Calculated properties

Compound & Space group & Method & Result \\
\hline
trigonal TaZrS3Te & P3m1, #156 & HSE06+D3(BJ) & unit cell volume 127.4 Å³; number of atoms in the cell 6 \\
tetragonal CuNiO2 & I4122, #98 & r²SCAN & volume of the conventional unit cell (Z = 4) 162.9 Å³; volume per atom 10.18 Å³ \\
trigonal TiMo2S2Se4 & P3m1, #156 & r2SCAN+D3(BJ) & cell volume V 184.6 Å³; number of formula units Z 1 \\
Lu2GaScO6 & P-6m2 & PET-OMAD-S (machine-learned potential) & volume of the conventional unit cell (Z = 1) 125.8 Å³ \\
orthorhombic Ta3NbP4 & Pmmm, #47 & PET-OMat-S (machine-learned potential) & cell volume V 130.6 Å³; number of formula units Z 1; volume per atom 16.32 Å³ \\
cubic PtSTe & F-43m, #216 & r²SCAN & conventional cell volume (Z = 16) 1209 Å³ \\
In4AlGa3P6As2 & Pm & GGA-PBE & unit cell volume 388.9 Å³; number of atoms in the cell 16 \\
monoclinic Hf6C3O2 & C2/m, #12 & GGA-PBEsol & unit cell volume 284.5 Å³; number of atoms in the cell 22 \\